Simulation summary

SnHfO4 (space group I-4m2) by r2SCAN → static ε_r 10.1
CuZnO3H3Cl (space group P2_1/m) by r2SCAN+rVV10 and HSE06 → static ε_r 6.8
defect chalcopyrite zinc selenogallate by r2SCAN → static ε_r 9.8
Ca4AsSe2Cl (space group I4/mmm) by r2SCAN+D3(BJ) → static ε_r 11.5
MgBa2AsP (space group Cmc2_1) by r2SCAN and r2SCAN+rVV10 → static ε_r 15.4
Mg6GeO8 (space group Fm-3m) by PBEsol → static ε_r 9.2
SrMoO3 (space group P-1) by r2SCAN+U and HSE06 → static ε_r 24.8
TiBa2Se4 (space group P2_1/m) by r2SCAN and r2SCAN+rVV10 → static ε_r 12.4
Ga2BaSe4 (space group Cccm) by r2SCAN and r2SCAN+rVV10 → static ε_r 9.1
InSbSe3 (space group Cmc2_1) by r2SCAN and r2SCAN+rVV10 → static ε_r 27.7
O3-sodium cobalt oxide by r2SCAN+U → static ε_r 7.8
AlY3O6 (space group Cmc2_1) by r2SCAN0 → static ε_r 12.3
Cu2LuLaO2Se2 (space group P4mm), +2% biaxial strain in (100), no Poisson relaxation by r2SCAN (remark: doubtful) → static ε_r 27.4
corundum-type indium sesquioxide (space group R-3c) by PBEsol (remark: doubtful) → static ε_r 12.8
VAg3S4 (space group Pmn2_1) by r2SCAN → static ε_r 13.5
TaCaNO2 (space group P4mm) by PBEsol → static ε_r 32.7
ReCsOF6 (space group P2_1/c) by r2SCAN → static ε_r 6.1
CdNa2SiSeTe3 (space group Cm) by PBEsol (remark: doubtful) → static ε_r 11.2
Cs2CaTe2 (space group Ibam) by r2SCAN → static ε_r 7.6
Nb3TaLi4O12 (space group R3) by r2SCAN → static ε_r 36.0
Sr2Ca2Bi2S (space group I4/mmm) by r2SCAN and r2SCAN+rVV10 → static ε_r 24.6
cubic CaZrF6 (space group Fm-3m), +2.4% biaxial strain in the (001) plane by PBEsol → static ε_r 6.3
CaAlSiO4F (space group C2/c) by PBEsol → static ε_r 9.9
AlCa6N5 (space group P6_3/mcm) by r2SCAN → static ε_r 13.6